First-principles data

- PdPt in I41/amd, no. 141: PET-OMAD-S (machine-learned potential) volume of the unit cell 117.7 Å³, number of formula units Z 4